Calculated properties

At the r2SCAN+rVV10 level, Sn$_2$GeO$_4$ [P2$_1$/c] shows a crystallographic density D$_x$ of 6.09 g cm⁻³, an E$_{compound}$ − E$_{competing}$ phases of 73 meV atom⁻¹ and a crystal binding energy relative to isolated atoms of 4.80 eV per atom.
At the DFT (r2SCAN) level, a Mo substitutional (Mo$_{Au}$) in gold (Au) (substituted fraction x = 1/27) shows a length of lattice vector a of 4.126 Å, an average distance from the impurity site to the 12 nearest atoms of 2.902 Å and a per-atom volume change ΔV/V$_0$ of 0.177 %.
According to DD-RSH-CAM, a K-for-Ba substitution (K$_{Ba}$) in Sn$_3$Ba$_2$O$_8$ [C2/m] has a (+1/0) defect level above the top of the valence band of 1.83 eV, a (+1/0) defect level below the bottom of the conduction band of 3.70 eV, a (0/-1) defect level above the top of the valence band of 2.14 eV and a (0/-1) defect level below the bottom of the conduction band of 3.38 eV.
At the r2SCAN+DMFT at 600 K with a fixed double counting level, Sn$_8$Pd$_9$NiHf$_7$Sc [R3m] (double counting: fixed, bands: r2scan, kelvin: 600) shows a magnetic-ion contribution to the states at the poorer edge of the DMFT gap (0 if there is no gap or a wide band sets it) of 0.00 %.
According to r2SCAN+rVV10 with HSE06 band edges, thulium replacing tin in ZrSnS3 [Pnma] (in the growth environment that most promotes this defect) (remark: further charges may be stable) has a formation energy (E$_F$ = E$_g$/2) of 0.77 eV.
At the DFT (r2SCAN) level, a random alloy of Ru0.25Cr0.75Si [P213] shows a mean absolute spin magnetic moment within Cr atomic spheres of 1.66 μ_B.
At the DFT (r2SCAN) level, InMn$_2$Na$_3$Se$_6$ [C2/m] shows a maximum ρλ over the transport axes of 91.8 ×10⁻¹⁶ Ω m² and a transport spin polarization of 100 %.
According to r2SCAN+U, SnFe$_2$LaO$_6$ [P1] (temperature: 600 K) has a κ$_{lat}$ (a axis) of 2.6 W m⁻¹ K⁻¹, a lattice thermal conductivity along [010] of 2.5 W m⁻¹ K⁻¹ and a κ$_L$,c of 2.2 W m⁻¹ K⁻¹.
At the r2SCAN with spin–orbit coupling level, V$_2$MgAg$_2$BaO$_8$ [P$\bar{3}$] shows a magnitude of the valence-band spin splitting of 0.00 meV, a valence-band spin-splitting coefficient α of 0.00 eV Å, a spin-splitting energy ΔE (CB) of 0.00 meV and a conduction-band spin-splitting coefficient α of 0.00 eV Å.
At the vdW-DF-C09 level, CdZn$_7$Ba$_2$ [P$\bar{4}$m2] (remark: doubtful: it includes the strain energy of another functional's geometry) shows a formation enthalpy of -0.13 eV per atom.
At the r2SCAN+U shifted to the HSE06 gap level, NiZnCs$_2$F$_6$ [R$\bar{3}$m] shows an absorption threshold for vertical transitions at α = 1 μm⁻¹ of 6.42 eV, a calculated excess of the optical onset over the energy gap of 0.19 eV, an absorption threshold for vertical transitions at α = 10 μm⁻¹ of 7.39 eV, a direct absorption coefficient at 589 nm of 0.00 per μm and a η$_{max}$ of an ideal 0.5 μm thick solar cell (direct transitions only) of 0.0 %.
At the r2SCAN+U level, BaFe$_2$P$_4$O$_{14}$ [C2/c] shows an rms displacement u$_{rms}$ of Ba along [100] at T = 298 K of 0.084 Å, an RMS atomic displacement (Ba, b axis, 298 K) of 0.105 Å, an rms thermal displacement of Ba atoms parallel to c at 298 K of 0.184 Å, an rms displacement u$_{rms}$ of Fe along [100] at T = 298 K of 0.070 Å, an RMS atomic displacement (Fe, b axis, 298 K) of 0.072 Å and an rms thermal displacement of Fe atoms parallel to c at 298 K of 0.074 Å.
At the DFT (r2SCAN) level, U$_2$Ba$_3$P$_2$O$_5$ [I4/mmm] shows an effective mass of holes in the a–b plane of 0.47 m_e.
According to r2SCAN+rVV10, the (60$\bar{1}$) face of Bi$_2$SrO$_4$ [C2/m] (top layer Bi, then O (out of 4 O), half a layer of O, Bi, Sr, Bi, half a layer of O, 3 O (out of 4 O), Bi and Sr) has a specific surface energy of 0.36 J/m^2.
At the DFT (r2SCAN) level, Bi$_7$Ni$_4$Mg$_3$Lu$_4$Li$_3$ [R3] shows a volume per atom of 23.3 Å3/atom.
According to r2SCAN+rVV10, UPaCaS$_6$ [P$\bar{3}$1c] has an electric field gradient V$_{zz}$ at Ca of 0.50 ×10²¹ V/m², a Ca quadrupolar asymmetry parameter η$_Q$ of 0.00, a magnitude of C$_Q$(Ca) of 0.495 MHz, a highest NQR transition frequency for Ca of 0.106 MHz, an electric field gradient V$_{zz}$ at S of 0.66 ×10²¹ V/m² and a S quadrupolar asymmetry parameter η$_Q$ of 0.73.